r2SCAN predicts that Mn3FeGeAs in P4mm has a mean atomic volume of 14.1 A^3/atom. PBEsol gives CuNi2Si in Fm-3m a lowest q = 0 optical phonon frequency ν_opt (minus sign if imaginary) of 197.0 cm⁻¹.